ErMg(110) (Pm-3m) on a Gd2O3(110) (Ia-3) substrate by r2SCAN+rVV10 -> minimum distance across the interface d_min 2.12 Å, potential step due to the interface dipole 2.59 eV
Nb5Se4(110) (I4/m) on a Li2CN2(100) (I4/mmm) substrate by r2SCAN+rVV10 -> minimum distance across the interface d_min 2.37 Å, potential step due to the interface dipole 0.988 eV
Ba2OTe(001) (P4/nmm) on a SiC(100) (F-43m) substrate by r2SCAN+rVV10 -> minimum distance across the interface d_min 2.55 Å, potential step due to the interface dipole -2.48 eV
Pd(110) (Fm-3m) on a MgTe2O5(010) (Pbcn) substrate by r2SCAN+rVV10 -> minimum distance across the interface d_min 2.10 Å, potential step due to the interface dipole 0.0166 eV
VN(100) (Fm-3m) on a Co2MnAl(100) (Fm-3m) substrate by r2SCAN+rVV10 -> minimum distance across the interface d_min 1.89 Å
Ni2In3(01-11) (P-3m1) on a Cu2CdSnTe4(001) (I-42m) substrate by r2SCAN+rVV10 -> minimum distance across the interface d_min 2.37 Å, potential step due to the interface dipole -0.307 eV
NiAl(110) (Pm-3m) on a Ta3N5(001) (Cmcm) substrate by r2SCAN+rVV10 -> minimum distance across the interface d_min 1.94 Å, potential step due to the interface dipole 1.29 eV
BaTe(100) (Fm-3m) on a LaAlO3(01-12) (R-3c) substrate by r2SCAN+rVV10 -> minimum distance across the interface d_min 2.62 Å
HfRu(110) (Pm-3m) on a Bi2In4S9(001) (P2_1/m) substrate by r2SCAN+rVV10 -> minimum distance across the interface d_min 2.36 Å, potential step due to the interface dipole -0.01 eV
YH2(111) (Fm-3m) on a Gd2O3(110) (Ia-3) substrate, coincidence cell 2 by r2SCAN+rVV10 -> minimum distance across the interface d_min 2.23 Å, potential step due to the interface dipole 1.40 eV
FeAl6(100) (Cmcm) on an YNiBi(110) (F-43m) substrate by r2SCAN+rVV10 -> minimum distance across the interface d_min 2.36 Å, potential step due to the interface dipole 0.285 eV
ZrSi(010) (Cmcm) on a CuRhO2(01-12) (R-3m) substrate by r2SCAN+rVV10 -> minimum distance across the interface d_min 1.73 Å, potential step due to the interface dipole -0.153 eV
Pm-3m SrTl(110) on Pnma CaSc2O4(001) by r2SCAN+rVV10 -> minimum distance across the interface d_min 2.54 Å, potential step due to the interface dipole 0.43 eV
Mg(10-10) (P6_3/mmc) on a MgO(100) (Fm-3m) substrate by r2SCAN+rVV10 -> minimum distance across the interface d_min 2.20 Å, potential step due to the interface dipole 1.61 eV
ScPd3(100) (Pm-3m) on an InGaN2(100) (Pmc2_1) [wurtzite (11-20)] substrate by r2SCAN+rVV10 -> minimum distance across the interface d_min 2.03 Å, potential step due to the interface dipole -0.22 eV
Fm-3m Ag(111) on P3121 Se(10-10) by r2SCAN+rVV10 -> minimum distance across the interface d_min 2.60 Å, potential step due to the interface dipole 0.151 eV